Computed values

Cs₄FeS₅ (space group P-1, no. 2), transition: Néel | r2SCAN linear response, mean field | T_N^MFA (linear response) 1995 K
Ta₂WIr (space group P4/mmm, no. 123) | PBEsol | calculated density 18.89 g cm⁻³ | mean nearest-neighbor separation 2.760 Å | a-axis length 3.224 Å | cell length c 6.242 Å | average Ir-site bond length (8 nearest neighbors) 2.769 Å
EuCd(CO₃)₂ (space group R-3, no. 148) | r2SCAN | calculated band-gap energy 0.00 eV
thorium monosilicide (ThSi) (space group Cmcm, no. 63) | PBE | calculated density 8.87 g cm⁻³ | E_compound − E_competing phases 14 meV atom⁻¹ | crystal binding energy relative to isolated atoms 6.10 eV atom⁻¹ | total DOS at the Fermi energy 0.68 per eV per atom [measured: ThSi (orthorhombic, Pnma): density = 9.03 g/cm³ (theoretical density)]
YAlSi₂ (space group P-3m1, no. 164) | r2SCAN | net magnetization 0.00 μB/atom
HfZr₂O₆ (space group Immm, no. 71) | PBEsol | a-axis length 3.572 Å | lattice constant b 5.052 Å | cell length c 10.71 Å | calculated density 7.848 g cm⁻³ | mean nearest-neighbor separation 2.180 Å | minimum first-shell coordination distance d_min of O 2.175 Å
EuGeF₆ (space group R-3m, no. 166) | r2SCAN+rVV10 | calculated band-gap energy 0.40 eV
Ti2AlC MAX phase (space group P63/mmc) | PET-OMAD-S (machine-learned potential) | atomic volume 13.6 Å3/atom